Computed values

r2SCAN run on La2Mg15Ag2 in R-3m finished: reflectance (450 nm) = 65 %, reflectance (550 nm) = 66 %, reflectance (633 nm) = 71 %, reflectance (650 nm) = 72 %